DFT results

r2SCAN+U gives In2MnGeO6 [R3] a magnetic moment of 0.00 μ_B/atom.

r2SCAN meta-GGA predicts that Rh2Te [Pnma] has a density of states at the Fermi level with spin-orbit coupling of 0.26 per eV per atom.